{"formula": "Ca3ScHf2As6 (calcium scandium hafnium arsenide)", "sg": "C2/m, #12", "xc": "r2SCAN", "real part of the dielectric function at 633 nm": 6.2, "ε2 at 633 nm": 13}
{"formula": "TiSnO4 (titanium tin oxide)", "sg": "I4_1md, #109", "case": "gap: G0W0", "xc": "G0W0@r2SCAN", "calculated minimum direct G0W0 band gap without excitonic effects [eV]": 3.69}
{"formula": "La2CrO6 (lanthanum chromium oxide)", "sg": "C2/c, #15", "xc": "r2SCAN", "rms displacement of La along the a axis at 298 K [Å]": 0.080, "rms displacement of La along the b axis at 298 K [Å]": 0.075, "root-mean-square displacement of lanthanum along the c axis at 298 K [Å]": 0.074, "rms displacement of Cr along the a axis at 298 K [Å]": 0.078, "rms displacement of Cr along the b axis at 298 K [Å]": 0.076, "root-mean-square displacement of chromium along the c axis at 298 K [Å]": 0.079}
{"formula": "Ca-Zn compound CaZn3", "sg": "R-3m, #166", "xc": "r2SCAN", "mean atoms-in-molecules (AIM) charge on Ca [e]": 1.32, "mean atoms-in-molecules (AIM) charge on Zn [e]": -0.44}
{"formula": "KNaPrNbO5", "sg": "P4/nmm, #129", "xc": "r2SCAN", "position of the strongest Raman peak [cm^-1]": 121, "⟨ε∞⟩": 3.37}
{"formula": "PdPtS2 (palladium platinum sulfide)", "sg": "Pmna, #53", "case": "at 600 K", "xc": "r2SCAN", "cutoff frequency for 50% of the phonon heat transport in 100 nm grains [cm^-1]": 72, "cutoff frequency for 90% of the phonon heat transport in 100 nm grains [cm^-1]": 156}
{"formula": "Au(001) on CoSi(001) (FeSi structure)", "xc": "r2SCAN+rVV10", "ideal work of separation [J m⁻²]": 2.59, "min(W_sep, 2γ_metal) [J m⁻²]": 2.59, "contact angle [°]": 30, "metal–substrate distance [Å]": 1.95}
{"formula": "LaCoO3 (lanthanum cobalt oxide)", "sg": "C2/c, #15", "case": "(11-1) surface plane", "xc": "r2SCAN", "surface IP [eV]": 5.43}
{"formula": "Zr-Co-Ag compound Zr6Co2Ag", "sg": "Immm, #71", "xc": "r2SCAN", "lightness (L*)": 79, "CIELAB a*": 1, "CIELAB b*": 2, "chroma in the CIE L*a*b* colour space": 2}
{"formula": "PbAg2Se2 (lead silver selenide)", "sg": "P-3m1, #164", "xc": "r2SCAN", "lowest Γ-point phonon frequency excluding acoustic modes (imaginary reported as negative) [cm^-1]": 41.94}
{"formula": "KAuCdS2", "sg": "P2/c", "case": "(010) surface, 10.7 Å film", "xc": "r2SCAN", "surface electron affinity χ [eV]": 2.62}
{"formula": "SrTiO3/CaSnO3 heterojunction, strained to SrTiO3 (001)", "xc": "a dielectric-dependent hybrid+SOC", "remark": "this method failed a lab check: barrier for electrons", "Ec(CaSnO3) - Ec(SrTiO3) [eV]": 0.633}
{"formula": "Ba2MnO3 (barium manganese oxide)", "sg": "C2/c, #15", "xc": "r2SCAN+U", "shear modulus G [GPa]": 36, "elastic modulus [GPa]": 93}
{"formula": "Co-Ni-Pd compound Co2Ni8Pd", "sg": "C2/m, #12", "xc": "r2SCAN", "Vzz at the Co nucleus [×10²¹ V/m²]": 1.14, "EFG asymmetry (Co)": 0.15, "magnitude of CQ(Co) [MHz]": 11.6, "highest NQR transition frequency for Co [MHz]": 2.48, "Vzz at the Pd nucleus [×10²¹ V/m²]": 0.30, "EFG asymmetry (Pd)": 0.00}
{"formula": "Y-Ni-Pt compound Y4Ni3Pt", "sg": "P4/mmm, #123", "xc": "OFR2", "remark": "doubtful: it includes the strain energy of another functional's geometry", "heat of formation [eV per atom]": -0.57}
{"formula": "Zr5BN4", "sg": "I4/m, #87", "case": "(310) surface plane", "xc": "r2SCAN", "surface energy σ [J m⁻²]": 1.58}